Reported measurements

CeNi by measurement -> Sommerfeld coefficient 85 mJ/(mol K²)
La (P63/mmc, dhcp) by measurement -> Sommerfeld coefficient 9.4 mJ/(mol K²)
Dy (α') by measurement -> Sommerfeld coefficient 4.9 mJ/(mol K²)
ThNi5 (polycrystal, Haucke compound) by measurement -> Sommerfeld coefficient 38.28 mJ/(mol K²)